We ran r2SCAN meta-GGA on the (11-20) surface of α-AlF3 (space group R-3c) and found that its surface energy σ is 1.12 J m⁻².
We ran r2SCAN meta-GGA on tetragonal FeCo<sub>4</sub>Ir<sub>15</sub> (space group No. 123) and found that its magnetization M is 0.00 μ_B/atom.
When monoclinic Au<sub>2</sub>AgAl (space group No. 12) (in the Au<sub>2</sub>AgZn lattice) is calculated with HSE06 hybrid DFT, the density of states within about 0.2 eV of the Fermi energy is 0.216 states/eV per atom and the ⟨v<sub>F</sub>⟩ is 11.18 10⁵ m/s.
When BaPtGe (space group Pnma) is calculated with r2SCAN meta-GGA, the worst-axis resistivity scaling figure of merit ρ<sub>0</sub> × λ is 214 ×10⁻¹⁶ Ω m².
When Cu3(PO4)2·H2O (space group C2/c) is calculated with r2SCAN meta-GGA, the m*<sub>DOS</sub> (electrons) is 9.6 m₀, the effective density of states at the conduction band edge at 300 K is 7.4e+20 per cm³, the gap to the next-higher conduction band in the same spin channel is 0.06 eV, the m<sub>h</sub>* is 9.0 m₀, the valence-band density-of-states effective mass is 9.5 m₀ and the VB effective density of states at 300 K is 7.4e+20 per cm³.
We ran r2SCAN meta-GGA on orthorhombic Ti<sub>2</sub>Rh<sub>5</sub>Sn (space group No. 55) and found that its main component V<sub>zz</sub> of the EFG tensor at Ti is -1.33 ×10²¹ V/m², its Ti quadrupolar asymmetry parameter η<sub>Q</sub> is 0.51, its Ti quadrupolar coupling constant C<sub>Q</sub> (absolute value) is 7.97 MHz, its Ti NQR frequency ν<sub>NQR</sub> (highest line) is 1.66 MHz, its main component V<sub>zz</sub> of the EFG tensor at Sn is 4.78 ×10²¹ V/m² and its Sn quadrupolar asymmetry parameter η<sub>Q</sub> is 0.33.
We ran r2SCAN+rVV10 on rhombohedral NaLi<sub>2</sub>InBr<sub>6</sub> (space group No. 146) and found that its In quadrupolar coupling constant C<sub>Q</sub> (absolute value) is 0.768 MHz and its In NQR frequency ν<sub>NQR</sub> (highest line) is 0.128 MHz.
When orthorhombic RuB<sub>4</sub> (space group No. 59) is calculated with r2SCAN meta-GGA, the bare plasma frequency ω<sub>pl</sub> is 2.53 eV, the RMS Fermi velocity is 6.15 ×10⁵ m/s, the ρ·λ is 49.9 ×10⁻¹⁶ Ω m², the minimum plasma frequency is 1.77 eV, the plasma frequency along the direction where it is highest is 3.53 eV and the resistivity–mean free path product along the best axis is 26.9 ×10⁻¹⁶ Ω m².
We ran r2SCAN+rVV10 on rhombohedral La<sub>4</sub>Ir<sub>2</sub>Br (space group No. 166) and found that its average QTAIM atomic volume of La is 29.0 Å^3, its average QTAIM atomic volume of Ir is 34.3 Å^3 and its average QTAIM atomic volume of Br is 36.7 Å^3.
When tetragonal Tb<sub>2</sub>CrTaO<sub>7</sub> (space group No. 91) is calculated with r2SCAN+U, the modulus of elasticity in shear is 108 GPa and the Young's modulus of elasticity is 273 GPa.
When orthorhombic LaInS<sub>3</sub> (space group No. 62) is calculated with r2SCAN meta-GGA, the B<sub>0</sub> is 80 GPa.
We ran r2SCAN+rVV10 on trigonal YCuTe<sub>2</sub> (space group No. 156) and found that its CBM effective mass is 0.55 m₀.
We ran r2SCAN meta-GGA on topaz-type Al<sub>2</sub>GeO<sub>4</sub>F<sub>2</sub> (calculated at 600 K) and found that its median free path ℓ of the phonons that carry heat is 33 nm, its median group speed of heat-conducting phonon modes is 4.3 km/s and its median lifetime of heat-carrying phonons is 7.2 ps.
We ran optB88-vdW on tetragonal Ba<sub>2</sub>HFCl<sub>2</sub> (space group No. 115) and found that its formation energy from the elements is -2.89 eV atom⁻¹.
We ran HSE06 hybrid DFT on tetragonal Pt<sub>4</sub>AgZn<sub>5</sub> (space group No. 123) and found that its density of states within about 0.2 eV of the Fermi energy is 0.187 states/eV per atom.
We ran HSE06 hybrid DFT on orthorhombic Zr<sub>2</sub>Ru<sub>3</sub>NiSi<sub>2</sub>Ge (space group No. 38) and found that its density of states within about 0.2 eV of the Fermi energy is 0.429 states/eV per atom.
When orthorhombic Sc<sub>2</sub>IrGa<sub>3</sub> (space group No. 69) is calculated with r2SCAN meta-GGA, the real part of the dielectric function at 633 nm is 4.6 and the Im(ε) at 633 nm is 23.
When CaSnSiO5 (space group C2/c) is calculated with r2SCAN meta-GGA, the m*<sub>DOS</sub> (electrons) is 0.44 m₀, the effective density of states at the conduction band edge at 300 K is 7.4e+18 per cm³, the ΔE to next CB is 2.56 eV, the m<sub>h</sub>* is 3.0 m₀, the valence-band density-of-states effective mass is 6.8 m₀ and the VB effective density of states at 300 K is 4.4e+20 per cm³.
When hexagonal Zr<sub>3</sub>C<sub>2</sub>P (space group No. 194) is calculated with r2SCAN meta-GGA, the average QTAIM atomic volume of Zr is 12.2 Å^3, the average QTAIM atomic volume of C is 15.3 Å^3 and the average QTAIM atomic volume of P is 22.0 Å^3.
When the tetragonal YSi<sub>2</sub>(001)/cubic ZnSe(100) interface is calculated with r2SCAN+rVV10, the shortest interatomic distance across the interface is 2.36 Å and the interface dipole Δ is -1.41 eV.
When orthorhombic TaW<sub>3</sub> (space group No. 71) is calculated with r2SCAN meta-GGA, the B<sub>0</sub> is 290 GPa.
We ran r2SCAN+rVV10 shifted to the HSE06 gap on BiI2Cl (space group C2/m) and found that its refractive index at 49° from [001] at a wavelength of 589 nm is 2.45, its n<sub>b</sub>(589 nm) is 2.50 and its index of refraction at 589 nm along a principal axis tilted 30° from a is 2.81.
When spinel CdCr<sub>2</sub>S<sub>4</sub> (space group No. 227) is calculated with r2SCAN meta-GGA, the m*<sub>DOS</sub> (electrons) is 0.20 m₀, the effective density of states at the conduction band edge at 300 K is 2.2e+18 per cm³, the gap to the next-higher conduction band in the same spin channel is 0.46 eV, the energy separation to the opposite-spin conduction band minimum is 0.26 eV, the m<sub>h</sub>* is 3.3 m₀ and the valence-band density-of-states effective mass is 9.3 m₀.
We ran r2SCAN meta-GGA on the (101) surface of tetragonal Ta<sub>5</sub>Ga<sub>3</sub> (space group No. 140) and found that its surface energy σ is 2.40 J m⁻².
We ran PBEsol+DMFT at 600 K with a fixed double counting on orthorhombic NaCaNi<sub>2</sub>Ti<sub>8</sub>N<sub>12</sub> (space group No. 51) and found that its relative DMFT spectral weight of the magnetic ions at the poorer gap edge (taken as 0 for no gap or a gap set by a wide band) is 0.00 %.
We ran r2SCAN+rVV10 on triclinic C<sub>14</sub>H<sub>28</sub>Al<sub>4</sub>B<sub>2</sub>Br<sub>14</sub>N<sub>4</sub> (space group No. 2) and found that its average QTAIM atomic volume of N is 11.3 Å^3, its average QTAIM atomic volume of H is 6.8 Å^3, its average QTAIM atomic volume of Al is 5.4 Å^3, its average QTAIM atomic volume of B is 3.0 Å^3, its average QTAIM atomic volume of C is 9.5 Å^3 and its average QTAIM atomic volume of Br is 42.1 Å^3.
When Sn3(PO4)F3 (space group R3) is calculated with r2SCAN meta-GGA, the m*<sub>DOS</sub> (electrons) is 4.5 m₀, the effective density of states at the conduction band edge at 300 K is 2.4e+20 per cm³, the ΔE to next CB is 0.07 eV, the m<sub>h</sub>* is 3.8 m₀, the valence-band density-of-states effective mass is 7.1 m₀ and the VB effective density of states at 300 K is 4.8e+20 per cm³.
When tetragonal CaAl<sub>4</sub> (space group No. 139) is calculated with r2SCAN meta-GGA, the interband ε<sub>2</sub> at 0.5 eV is 25, the interband ε<sub>2</sub> at 0.75 eV is 15, the interband ε<sub>2</sub> at 1 eV is 19, the interband ε<sub>2</sub> at 1.25 eV is 24, the interband ε<sub>2</sub> at 1.5 eV is 23 and the interband ε<sub>2</sub> at 2 eV is 34.
We ran r2SCAN+rVV10 on La3ScSb5 (space group P63/mcm) (remark: metallic, and in good metals electrons carry most of the heat) and found that its bulk modulus divided by modulus of rigidity is 1.74, its speed of longitudinal sound waves is 4.02 km/s, its transverse sound velocity is 2.29 km/s, its mean sound velocity v<sub>m</sub> is 2.55 km/s, its Debye temperature T<sub>D</sub> is 249 K and its minimum lattice contribution to the thermal conductivity is 0.51 W/mK.
When tetragonal TiIrPdZn (space group No. 119) is calculated with r2SCAN meta-GGA, the absorption cross section per unit volume of a small sphere in water from 400 to 700 nm is 11 μm²/μm³ and the absorption cross section per unit volume of a small sphere in water from 700 to 1350 nm is 4.6 μm²/μm³.
We ran HISS on a neutral gallium monovacancy (next to 8 Ga and 4 Sc) in tetragonal ScHfGa<sub>6</sub> (space group No. 123) (32-atom supercell) and found that its density of states within about 0.4 eV of the Fermi energy is 0.271 states/eV per atom.
We ran r2SCAN meta-GGA on tetragonal SrMnIrP<sub>2</sub> (space group No. 119) and found that its B<sub>0</sub> is 76 GPa.